Q: What does DFT (r2SCAN) give for ordered Hf$_{0.25}$Zr$_{0.75}$Mn$_{2}$ (R3m)?
A: The volume per atom is 16.4 Å^3/atom.